DFT results

| formula | symmetry | method | result |
|---|---|---|---|
| Mn3Al2Si3O12 | Ia-3d | PBE0 | calculated E_g^dir 6.19 eV |
| cubic Mg3MnCo2 | Fd-3m | r2SCAN meta-GGA | V_zz(Mg) -1.45 ×10²¹ V/m²; asymmetry parameter η of the Mg EFG tensor 0.95; modulus of the magnesium nuclear quadrupole coupling e²Qq/h 7.00 MHz; frequency of the uppermost Mg NQR line 1.87 MHz; V_zz(Mn) -3.69 ×10²¹ V/m²; asymmetry parameter η of the Mn EFG tensor 0.03 |
| Ca2Zr3O8 | C2/m | HSE06 hybrid DFT | ε_inf 3.52; index of refraction 1.88; Δn 0.192; sub-bandgap reflectance 0.093; electronic dipole polarizability 20.3 Å³ per formula unit |
| orthorhombic BaMgPt2O6 | Pnma | r2SCAN meta-GGA | calculated density 8.42 g cm⁻³; energy relative to the most stable decomposition products 103 meV/atom; cohesive energy E_c 4.80 eV atom⁻¹ |